{"compound": "Cd4HgSSe4", "space_group": "R3m, #160", "system": "ε_biax = +1.6% in the (0001) plane, all other strains zero", "method": "HSE06", "calculated direct gap E_g,dir [eV]": 0.900, "strain energy per atom [meV per atom]": 5.261, "mean in-plane stress σ_∥ (positive = tensile) [GPa]": 1.796}
{"compound": "Pb2AsAt", "space_group": "R-3m, #166", "method": "r²SCAN+rVV10", "⟨V_Bader⟩(Pb) [Å³]": 28.3, "⟨V_Bader⟩(As) [Å³]": 30.9, "⟨V_Bader⟩(At) [Å³]": 45.9}
{"compound": "VBr3 (vanadium(III) bromide)", "space_group": "P-1, #2", "method": "r²SCAN+U+rVV10", "energy barrier for interlayer sliding [meV/Å²]": 1.07, "interlayer slip barrier (harder-to-shear interface if there are two) [meV/Å²]": 1.07}
{"compound": "VW2", "space_group": "I4/mmm, #139", "system": "sheared by +3% between the [001] and [110] axes", "method": "r2SCAN", "minimum optical phonon frequency ω_min at the Γ point (imaginary modes negative) [cm⁻¹]": 163.6}
{"compound": "TiCoBeGa", "space_group": "F-43m", "method": "r2SCAN", "E_hull [meV per atom]": 82, "cohesive energy (E_coh) [eV per atom]": 4.36, "density [g cm⁻³]": 6.57}
{"compound": "ordered Ba0.8Sr0.2Cl2", "space_group": "I4/m, #87", "method": "r²SCAN+rVV10", "E_hull [meV per atom]": 21, "cohesive energy (E_coh) [eV per atom]": 4.59, "density [g cm⁻³]": 3.49}
{"compound": "CsPb2CrBr8", "space_group": "P-1, #2", "method": "r²SCAN+U+rVV10", "m_h* at 10° from [011] [m₀]": 0.88, "effective mass of holes at 11° to the bc-plane normal [m₀]": 5.0, "m_h* at 12° from [01−1] [m₀]": 6.5}
{"compound": "SiSn", "space_group": "P63mc", "system": "+3% biaxial strain in the (0001) plane, other dimensions held", "method": "PBEsol", "minimum optical phonon frequency ω_min at the Γ point (imaginary modes negative) [cm⁻¹]": 49.28}
{"compound": "Ca3Ag5Ga6", "space_group": "Immm, #71", "method": "r2SCAN", "real permittivity ε′ at 633 nm": -13, "imaginary part of the dielectric constant at a wavelength of 633 nm": 19}
{"compound": "Ba2Ca2Bi2S", "space_group": "I4/mmm, #139", "method": "r²SCAN+rVV10", "Ca quadrupolar coupling magnitude [MHz]": 4.89, "highest zero-field quadrupole resonance frequency of the Ca nuclei [MHz]": 1.05, "bismuth electric field gradient (V_zz) [×10²¹ V/m²]": -7.46, "asymmetry parameter of the electric field gradient at Bi": 0.00, "Bi quadrupolar coupling magnitude [MHz]": 76.1, "highest zero-field quadrupole resonance frequency of the Bi nuclei [MHz]": 12.7}
{"compound": "CuInNO", "space_group": "Pmc21", "method": "PBEsol", "average volume per atom [Å³/atom]": 13}
{"compound": "CaAu6In", "space_group": "Pm-3, #200", "method": "r2SCAN", "calcium electric field gradient (V_zz) [×10²¹ V/m²]": 0.00, "indium electric field gradient (V_zz) [×10²¹ V/m²]": 0.00}
{"compound": "P63/mmc Ti(10-11) on P6322 CaTa4O11(11-20)", "method": "r²SCAN+rVV10", "shortest interatomic distance across the interface [angstrom]": 1.98, "interface dipole potential step ΔV [eV]": -0.873}
{"compound": "Th2S3-type Ti2O3", "space_group": "Pnma", "method": "r²SCAN+U shifted to the HSE06 gap", "calculated absorption onset energy minus bandgap [eV]": 0.19, "absorption threshold for vertical transitions at α = 10 μm⁻¹ [eV]": 1.79, "direct-transition absorption coefficient α(589 nm) [per μm]": 23, "limiting efficiency of a 0.5-micrometre-thick solar cell based on the direct absorption spectrum [%]": 27.7}
{"compound": "AlN (aluminum nitride)", "system": "Be-for-Al substitution complexed with an Y-for-Al substitution", "method": "PBE0", "remark": "the host may rearrange around Be_Al–Y_Al(+1)", "E_b (positive = bound) for Be_Al^0 + Y_Al^+1 -> (Be_Al–Y_Al)^+1 [eV]": 0.49}
{"compound": "rock salt cesium fluoride", "system": "conduction electrons", "method": "HSE06 with spin–orbit coupling", "maximum power factor per unit relaxation time (PF/τ) for Seebeck magnitudes ≥ 100 μV/K at room temperature [×10¹⁰ W/(m K² s)]": 2.7, "maximum power factor per unit relaxation time (PF/τ) for Seebeck magnitudes ≥ 100 μV/K at 600 K [×10¹⁰ W/(m K² s)]": 28}